## CaAuAg3 (I4mm)
PBEsol results
unit cell volume (10 atoms): 207.7 Å³

## CdMg3S2Te2 (Pm)
r2SCAN results
volume of the conventional unit cell (8 atoms): 227.6 Å³
volume per atom: 28.45 Å³

## cubic Sr₂AuSb (Fm-3m, no. 225)
r2SCAN results
volume of the unit cell: 490.9 Å³
number of atoms in the cell: 16
volume per atom: 30.68 Å³

## C40 VSi2 (P6422)
HSEsol results
unit cell volume (9 atoms): 109.5 Å³

## cubic Y₆LuGaO (F-43m, no. 216)
r2SCAN results
cell volume V (36 atoms): 944.2 Å³

## tetragonal Bi₂VSbO₈ (I-4, no. 82)
HSEsol+SOC results
conventional cell volume: 307.9 Å³
number of atoms in the cell: 24

## PbSb2O6-type CaSb₂O₆ (P-31m, no. 162)
r²SCAN+rVV10 results
unit-cell volume: 119.1 Å³
number of formula units Z: 1

## LiZnN (F-43m)
WC results
volume of the conventional unit cell (12 atoms): 115.7 Å³

## tetragonal BaCr₂As₂ (I4/mmm, no. 139)
PBEsol results
remark: not the ground state
cell volume V: 206.7 Å³
number of atoms in the cell: 10

## tetragonal SrSiN₂ (I-42d, no. 122)
r²SCAN+rVV10 results
unit cell volume: 208.3 Å³
number of atoms in the cell: 16

## TaPt2 (Immm)
rev-vdW-DF2 results
conventional cell volume (Z = 2): 95.23 Å³
volume per atom: 15.87 Å³

## CsTl2BiI6 (R3)
r²SCAN+rVV10 results
unit-cell volume (hexagonal axes): 1465 Å³
number of atoms in the cell: 30

## monoclinic Ge₂STe (Cm, no. 8)
PET-OMat-S (machine-learned potential) results
unit cell volume: 199.8 Å³
number of formula units Z: 2
volume per atom: 24.97 Å³

## tetragonal Pb₂MoWO₈ (I-4, no. 82)
PBEsol results
unit cell volume: 349.3 Å³
number of atoms in the cell: 24

## 27R-SiC
HSE06 results
volume of the unit cell (hexagonal axes, Z = 27): 555.2 Å³

## trigonal HfWSi₂C₄ (P3m1, no. 156)
r²SCAN+SOC results
volume of the conventional unit cell (Z = 1): 98.03 Å³
volume per atom: 12.25 Å³

## GaAs
PBE+D3 results
cell volume V: 190.5 Å³
number of atoms in the cell: 8
volume per atom: 23.81 Å³

## tetragonal VN (I4₁md, no. 109)
r2SCAN results
unit cell volume (8 atoms): 67.84 Å³
volume per atom: 8.480 Å³

## MnFeNi2 (Pmmm)
MEAM (force field) results
remark: doubtful: it relaxed to a cell whose proportions differ from the given one's by over 8%
cell volume V (4 atoms): 46.40 Å³

## tetragonal Ag₂HgGeS₄ (I-4, no. 82)
r2SCAN results
unit-cell volume: 371.4 Å³
number of atoms in the cell: 16
volume per atom: 23.21 Å³

## triclinic Sb₃AsO₄F₄ (P1, no. 1)
SevenNet-l3i5+D3(BJ) (machine-learned potential) results
remark: doubtful: it relaxed to a cell whose proportions differ from the given one's by over 8%
unit cell volume: 203.0 Å³
number of formula units Z: 1

## NiCu (R-3m)
PET-OMat-S (machine-learned potential) results
volume of the conventional unit cell (hexagonal axes): 134.5 Å³
number of formula units Z: 6

## TiIrRhCu (Pmmm)
LDA results
unit cell volume: 52.42 Å³
number of atoms in the cell: 4

## tetragonal SrCuSi₃ (I4mm, no. 107)
MACE-MPA-0 (machine-learned potential) results
cell volume: 182.6 Å³
number of formula units Z: 2

## Fe4Co4PtNi (Amm2)
PBEsol results
volume of the unit cell (20 atoms): 224.7 Å³

## tetragonal LaTiAl₂O₆ (I-42m, no. 121)
PBE results
cell volume: 205.5 Å³
number of atoms in the cell: 20

## ceria (CeO₂)
PBE results
unit cell volume (12 atoms): 163.1 Å³

## tetragonal BaPtIn₃ (I4mm, no. 107)
PBEsol results
unit cell volume: 262.6 Å³
number of formula units Z: 2

## monoclinic CuZnAl₂Si₃BN₈ (Pc, no. 7)
HSE06 results
unit cell volume: 302.1 Å³
number of formula units Z: 2

## orthorhombic Hf₄ReZn₃ (Pmmm, no. 47)
PBEsol results
unit cell volume (Z = 1): 138.6 Å³

## Sr2ScBiO6 (R-3)
PBEsol results
conventional cell volume (hexagonal axes, 30 atoms): 413.4 Å³

## tetragonal LiPbF₃ (P4mm, no. 99)
r2SCAN results
conventional cell volume: 61.20 Å³
number of formula units Z: 1